When Sr2Pd2Ge (Fdd2) is calculated with r2SCAN, with independent particles, the film's extinction coefficient k at 248 nm is 1.70 and the film's refractive index n at 248 nm is 1.46.
When BiWAsO6 (Amm2) is calculated with r2SCAN with the gap of HSE06, with independent particles, the film's extinction coefficient k at 248 nm is 0.27 and the film's refractive index n at 248 nm is 2.86.